Computed values

formula	symmetry	functional	result
orthorhombic O₂Ti	Pnma	GGA-PBE	cell volume V 204.5 Å³; number of atoms in the cell 12; volume per atom 17.04 Å³
monoclinic Al₂Mg₂N₄Sr	Cm	PET-OMAD-S (machine-learned potential)	unit cell volume (18 atoms) 221.8 Å³; volume per atom 12.32 Å³
Cu3Ga3Te4Se2	C2	r2SCAN meta-GGA	unit-cell volume (48 atoms) 1220 Å³
rhombohedral CuInO₆Sn₂	R3	GGA-PBEsol	unit cell volume (hexagonal axes) 370.1 Å³; number of formula units Z 3